- AgBaP in P63/mmc, hexagonal, gap: HSE06, wavelength: 589, thickness: 500: an independent-particle absorption spectrum (r²SCAN, shifted to HSE06's gap) calculated energy of the absorption threshold above the fundamental gap 0.07 eV, difference in optical absorption threshold between polarizations 1.06 eV, α(589 nm) 12.92 per μm, theoretical maximum solar cell efficiency for a film 500 nm thick 27.9 %
- F6MoNaRb2 in Fm-3m, cubic, gap: HSE06, wavelength: 589, thickness: 500: an independent-particle absorption spectrum (r²SCAN, shifted to HSE06's gap) calculated energy of the absorption threshold above the fundamental gap 0.11 eV, difference in optical absorption threshold between polarizations 0.01 eV, α(589 nm) 0.00 per μm, theoretical maximum solar cell efficiency for a film 500 nm thick 0.0 %, n(589 nm) 1.50, birefringence at a wavelength of 589 nm 0.000
- ordered SnTe0.5Se0.5 in P21/m, monoclinic, gap: G0W0, wavelength: 1064, thickness: 500: an independent-particle absorption spectrum (r²SCAN, shifted to G0W0's gap) calculated energy of the absorption threshold above the fundamental gap 0.16 eV, difference in optical absorption threshold between polarizations 0.27 eV, α(1064 nm) 10.65 per μm, theoretical maximum solar cell efficiency for a film 500 nm thick 10.4 %, n(1064 nm) 5.93, birefringence at a wavelength of 1064 nm 0.692
- Ag2Te3 in C2, monoclinic, gap: HSE06, wavelength: 2000, thickness: 500: an independent-particle absorption spectrum (r²SCAN+rVV10, shifted to HSE06's gap) calculated energy of the absorption threshold above the fundamental gap 0.26 eV, n(2000 nm) 4.39, birefringence at a wavelength of 2000 nm 1.957
- Li2O4SiZn in Pc, monoclinic, gap: G0W0, wavelength: 589, thickness: 500: an independent-particle absorption spectrum (r²SCAN, shifted to G0W0's gap) calculated energy of the absorption threshold above the fundamental gap 0.40 eV, n(589 nm) 1.61, birefringence at a wavelength of 589 nm 0.010
- As2Ba2Cd in Cmc21, orthorhombic, gap: HSE06, wavelength: 589, thickness: 500: an independent-particle absorption spectrum (r²SCAN+rVV10, shifted to HSE06's gap) calculated energy of the absorption threshold above the fundamental gap 0.22 eV, n(589 nm) 3.73, birefringence at a wavelength of 589 nm 0.258
- RbSbS2 in C2/c, gap: HSE06, wavelength: 589, thickness: 500: an independent-particle absorption spectrum (r²SCAN, shifted to HSE06's gap) calculated energy of the absorption threshold above the fundamental gap 0.18 eV, difference in optical absorption threshold between polarizations 0.49 eV
- anti-Ruddlesden–Popper Ca4As2O in I4/mmm, gap: HSE06, wavelength: 589, thickness: 500: an independent-particle absorption spectrum (r²SCAN, shifted to HSE06's gap) calculated energy of the absorption threshold above the fundamental gap 0.26 eV, n(589 nm) 2.97, birefringence at a wavelength of 589 nm 0.259